Within AM05, bcc V is found to have a unit cell volume (2 atoms) of 25.98 Å³.